DFT results

Crystal & Symmetry & Method & Cell volume V [Å³] & Number of atoms in the cell \\
\hline
La2NbO7Y & #40 & r2SCAN & 627.7 & 44 \\